First-principles data

Y-Zn-Ga compound YZnGa [#44] by PET-OMAD-S (machine-learned potential) => cell volume V (Z = 4) 230.5 Å³, volume per atom 19.21 Å³
Cu-Bi compound Cu3Bi [#139] by HSE => cell volume V 129.3 Å³, number of formula units Z 2, volume per atom 16.16 Å³
Cd-Zn compound CdZn [#227] by GGA-PBEsol => cell volume V (16 atoms) 288.8 Å³
Fe6PtNi [P4/mmm] by GGA-PBEsol => cell volume V (8 atoms) 94.22 Å³, volume per atom 11.78 Å³
manganese rhodium antimonide (MnRh3Sb4) [#14] by r2SCAN+rVV10 => cell volume V (Z = 2) 309.8 Å³, volume per atom 19.36 Å³
Rb2K2OI2 [#139] by r2SCAN+rVV10 => cell volume V (14 atoms) 502.0 Å³
Ir-Pd-Pt compound IrPd12Pt3 [#123] by r²SCAN => cell volume V (16 atoms) 238.7 Å³, volume per atom 14.92 Å³
ThCr2Si2-type BaCo2As2 [#139] by r²SCAN => cell volume V 197.7 Å³, number of formula units Z 2
magnesium zirconium oxide (MgZrO3) [#161] by PET-OMat-S (machine-learned potential) => cell volume V (hexagonal axes) 353.8 Å³, number of formula units Z 6, volume per atom 11.79 Å³
Heusler Fe2MnGa by HSE12s (remark: not the ground state; doubtful) => cell volume V (Z = 4) 238.2 Å³, volume per atom 14.88 Å³
La-Fe-Ga compound LaFeGa6 [#123] by r²SCAN => cell volume V (8 atoms) 148.1 Å³, volume per atom 18.51 Å³
C3H5CdNO2S [#19] by r2SCAN+rVV10 => cell volume V 501.3 Å³, number of formula units Z 4
Mg4TeSe3 [#31] by r²SCAN => cell volume V (16 atoms) 448.3 Å³
Ca-Cu-Au-Sn compound CaCuAuSn2 [#13] by GGA-PBEsol => cell volume V (20 atoms) 447.2 Å³, volume per atom 22.36 Å³
Li-Ag-Sn compound Li2AgSn [#225] by GGA-PBE => cell volume V (Z = 4) 279.7 Å³
RhTe6Cl3 [#167] by r2SCAN+D4 => cell volume V (hexagonal axes, 60 atoms) 1761 Å³
HfGeO4 [#12] by r²SCAN => cell volume V (Z = 4) 307.1 Å³, volume per atom 12.80 Å³
nickel vanadium technetium oxide (NiVTcO7) [#147] by r2SCAN+U+rVV10 => cell volume V 241.8 Å³, number of atoms in the cell 20, volume per atom 12.09 Å³
Ru-Zn-Pd compound RuZn2Pd [#65] by PET-MAD-S 1.6 (machine-learned potential) => cell volume V (Z = 2) 108.9 Å³
In5PAs4 [#82] by PET-MAD-S 1.6+D3(BJ) (machine-learned potential) => cell volume V 548.7 Å³, number of formula units Z 2
TlOsOCl4 [#12] by r2SCAN+rVV10 => cell volume V 307.6 Å³, number of formula units Z 2
TaC [P63/mmc] by rev-vdW-DF2 => cell volume V 51.98 Å³, number of atoms in the cell 4, volume per atom 12.99 Å³
HfTi2Se6 [C2/m] by MACE-MPA-0 (machine-learned potential) => cell volume V 437.8 Å³, number of atoms in the cell 18
YGa2 [P6/mmm] by BLYP => cell volume V (Z = 1) 66.75 Å³